Simulation summary

According to r2SCAN with spin–orbit coupling, UN2 [Fm-3m] (remark: The undoped crystal's own electrons and holes change the coefficient by 10 μV/K or more up to 10¹⁸ per cm³ at 600 K and up to 10²⁰ at 900 K, and the second set's often at heavier doping and lower temperature too. Those values hang on the gap, and on giving electrons and holes the same relaxation time. r2SCAN usually makes a gap too narrow. HSE06 gives these bands a gap of 1.35 eV) has an undoped thermopower S at 600 K with relaxation time inversely proportional to the DOS of 37 μV/K and an undoped thermopower S at 900 K with relaxation time inversely proportional to the DOS of 111 μV/K.

At the r2SCAN with spin–orbit coupling level, beta-Ag2Se (remark: The undoped crystal's own electrons and holes change the coefficient by 10 μV/K or more up to 10²⁰ per cm³ at 300 K, up to 10²⁰ at 600 K and up to 10²¹ at 900 K, and the second set's often at heavier doping and lower temperature too. Those values, of which some even have their sign reversed, hang on the overlap, and on giving electrons and holes the same relaxation time. r2SCAN can close a real gap. HSE06 gives these bands no gap) shows an undoped thermopower S at room temperature with relaxation time inversely proportional to the DOS of -110 μV/K, an undoped thermopower S at 600 K with relaxation time inversely proportional to the DOS of -87 μV/K and an undoped thermopower S at 900 K with relaxation time inversely proportional to the DOS of -73 μV/K.

At the r2SCAN with spin–orbit coupling level, CaCu6La4S10 [P-1] shows an undoped thermopower S at 900 K with relaxation time inversely proportional to the DOS of 702 μV/K.

According to r2SCAN with spin–orbit coupling, TeZn [P6422] (remark: The undoped crystal's own electrons and holes change the coefficient by 10 μV/K or more up to 10¹⁸ per cm³ at 900 K, and the second set's often at heavier doping and lower temperature too. Those values hang on the gap, and on giving electrons and holes the same relaxation time. r2SCAN usually makes a gap too narrow. HSE06 gives these bands a gap of 1.28 eV) has an undoped thermopower S at 600 K with relaxation time inversely proportional to the DOS of -456 μV/K and an undoped thermopower S at 900 K with relaxation time inversely proportional to the DOS of -291 μV/K.